Simulation summary

compound	symmetry	system	theory	remark	DOS within ~0.2 eV of E<sub>F</sub> [states/eV per atom]
Co3Au3Sn2	Pm	on the lattice of Co3Cu3Sn2	r²SCAN	doubtful: it relaxed to a cell whose proportions differ from the given one's by over 8%	0.790